Calculated properties

Calculations on a neutral missing magnesium atom (site 1 of 2) in Mg₂Cd₃ZnSe₆ (No. 8) (36 atoms per supercell) with GGA-PBEsol yield a computed widest band gap in the vicinity of the Fermi level of 1.190 eV and a computed E_LUMO − E_HOMO of 0.000 eV.